Calculated properties

monoclinic BaCuP<sub>7</sub> (P2<sub>1</sub>, No. 4); r2SCAN; mean atomic volume: 25.3 Å^3/atom
tetragonal TcMnBe<sub>2</sub> (P4/nmm, No. 129); PBE; heat of formation: -0.04 eV/atom
cubic Co<sub>2</sub>HfGe (Fm-3m, No. 225); r2SCAN; crystallographic density D<sub>x</sub>: 11.36 g/cc; cohesive energy: 5.36 eV/atom; density of states at the Fermi level: 0.17 per eV per atom
RaGaAl (P-6m2); PBEsol; crystallographic density D<sub>x</sub>: 5.88 g/cc; density of states at the Fermi level: 0.68 per eV per atom
tetragonal LuAu<sub>2</sub> (I4/mmm, No. 139); isotropic Eliashberg theory in r2SCAN; isotropic Eliashberg T<sub>c</sub> (r2SCAN): 0.0 K
V4B3C2 (Cmcm); PBE; crystallographic density D<sub>x</sub>: 5.55 g/cc; signed distance to the hull of all other phases (positive above): 29 meV/atom; cohesive energy: 6.88 eV/atom; density of states at the Fermi level: 0.32 per eV per atom
rock-salt NaCl (Fm-3m, No. 225), at a pressure of 6 GPa; HSE06; theoretical smallest valence-to-conduction band gap at the same k-point: 7.347 eV; vs observed: NaCl (rock-salt, Fm-3m) at ambient pressure: band gap = 8.5 eV (approximate)
hexagonal niobium diboride; SevenNet-l3i5 (machine-learned potential); mean atomic volume: 9.4 Å^3/atom
tetragonal NaMgH<sub>2</sub> (P4/mmm, No. 123); r2SCAN; mean atomic volume: 13.8 Å^3/atom
rhombohedral cadmium metagermanate (R-3c, No. 167); r2SCAN; net magnetization: 0.00 μB/atom
In2TeSe, sheet, two layers, parallel, Se over Te; PBE+D3(BJ); interlayer binding energy of the bilayer: 0.185 J/m2
cubic Mo<sub>3</sub>Ni (Pm-3m, No. 221); PBEsol; cell length a: 3.828 Å; crystallographic density D<sub>x</sub>: 10.26 g/cc; average distance from each atom to its closest neighbor: 2.707 Å
RbTaO3 (R3m); HSE06; theoretical smallest valence-to-conduction band separation at the same k-point: 4.51 eV
orthorhombic Bi<sub>2</sub>S<sub>2</sub>IBr (Pmm2, No. 25); r2SCAN+rVV10; mean atomic volume: 32.7 Å^3/atom
orthorhombic CaInBr<sub>3</sub> (Cmcm, No. 63); HSE06; theoretical smallest valence-to-conduction band separation at the same k-point: 4.13 eV
monoclinic RbBr<sub>2</sub> (C2/m, No. 12); DD-r2SCANH with spin-orbit coupling; theoretical band gap E<sub>g</sub>: 4.04 eV